Within DFT-r2SCAN, Li$_{2}$BaCd$_{2}$Ge$_{2}$ [R$\bar{3}$m, rhombohedral] is found to have a distance to the convex hull of 0.0 meV/atom, a cohesive energy of 2.63 eV per atom, a total density of states (TDOS) at E$_{F}$ of 0.24 per eV per atom, a bare Sommerfeld coefficient of 3.92 mJ/(mol K²) and a density of 5.40 g/cm^3.
Within DFT-r2SCAN, LaYCu$_{2}$GeSi [P3m1, trigonal] is found to have a distance to the convex hull of 7 meV/atom, a cohesive energy of 4.80 eV per atom, a total density of states (TDOS) at E$_{F}$ of 0.27 per eV per atom, a bare Sommerfeld coefficient of 3.78 mJ/(mol K²) and a density of 6.23 g/cm^3.
InRu$_{2}$O$_{6}$ [P$\bar{3}$m1, trigonal] was studied in DFT-r2SCAN, where its distance to the convex hull equals 78 meV/atom, its cohesive energy equals 4.79 eV per atom, its total density of states (TDOS) at E$_{F}$ equals 0.31 per eV per atom, its bare Sommerfeld coefficient equals 6.57 mJ/(mol K²) and its density equals 6.32 g/cm^3.
Within DFT-r2SCAN, Ta$_{2}$Nb$_{6}$Mo [P$\bar{1}$, triclinic] is found to have a distance to the convex hull of 33 meV/atom, a cohesive energy of 6.70 eV per atom, a total density of states (TDOS) at E$_{F}$ of 1.20 per eV per atom, a bare Sommerfeld coefficient of 25.47 mJ/(mol K²), a density of 10.58 g/cm^3 and a formation energy with SOC of -0.022 eV per atom.
Within r²SCAN+rVV10, La$_{4}$Sb$_{2}$AsS [P2/m, monoclinic] is found to have a distance to the convex hull of 27 meV/atom, a cohesive energy of 5.40 eV per atom, a total density of states (TDOS) at E$_{F}$ of 0.29 per eV per atom, a bare Sommerfeld coefficient of 5.52 mJ/(mol K²), a density of 6.07 g/cm^3 and a formation energy with SOC of -1.824 eV per atom.
Within DFT-r2SCAN, Ca$_{2}$Ta$_{2}$O$_{6}$F [Fd$\bar{3}$m, cubic] is found to have a distance to the convex hull of 77 meV/atom, a cohesive energy of 6.76 eV per atom, a total density of states (TDOS) at E$_{F}$ of 0.14 per eV per atom, a bare Sommerfeld coefficient of 3.7 mJ/(mol K²), a density of 6.71 g/cm^3 and a formation energy with SOC of -3.306 eV per atom.
Cr$_{6}$MnFe [P4/mmm, tetragonal] was studied in DFT-r2SCAN, where its distance to the convex hull equals 124 meV/atom, its cohesive energy equals 3.48 eV per atom, its total density of states (TDOS) at E$_{F}$ equals 0.36 per eV per atom, its bare Sommerfeld coefficient equals 6.80 mJ/(mol K²) and its density equals 6.86 g/cm^3.
Within DFT-r2SCAN, Y$_{12}$Fe$_{6}$Al [Im$\bar{3}$, cubic] is found to have a distance to the convex hull of 85 meV/atom, a cohesive energy of 4.24 eV per atom, a total density of states (TDOS) at E$_{F}$ of 0.84 per eV per atom, a bare Sommerfeld coefficient of 37.8 mJ/(mol K²) and a density of 5.03 g/cm^3.
Within r²SCAN+U, Y$_{2}$FeO$_{5}$ [Pnma, orthorhombic] is found to have a distance to the convex hull of 57 meV/atom, a total density of states (TDOS) at E$_{F}$ of 0.06 per eV per atom, a bare Sommerfeld coefficient of 1.20 mJ/(mol K²) and a density of 4.93 g/cm^3.
FrAmSe$_{2}$ [R$\bar{3}$m, rhombohedral] was studied in r²SCAN+rVV10, where its distance to the convex hull equals 0.0 meV/atom, its total density of states (TDOS) at E$_{F}$ equals 0.66 per eV per atom, its bare Sommerfeld coefficient equals 6.24 mJ/(mol K²), its density equals 7.52 g/cm^3 and its formation energy with SOC equals -1.758 eV per atom.
CrRh$_{2}$Pt$_{3}$ [Fddd, orthorhombic] was studied in DFT-r2SCAN, where its distance to the convex hull equals 34 meV/atom, its cohesive energy equals 5.42 eV per atom, its total density of states (TDOS) at E$_{F}$ equals 1.15 per eV per atom, its bare Sommerfeld coefficient equals 16.32 mJ/(mol K²), its density equals 16.14 g/cm^3 and its formation energy with SOC equals -0.188 eV per atom.
Within DFT-r2SCAN, Y$_{2}$Co$_{3}$Al$_{9}$ [C2/c, monoclinic] is found to have a distance to the convex hull of 0.0 meV/atom, a cohesive energy of 4.44 eV per atom, a total density of states (TDOS) at E$_{F}$ of 0.41 per eV per atom, a bare Sommerfeld coefficient of 13.6 mJ/(mol K²) and a density of 4.56 g/cm^3.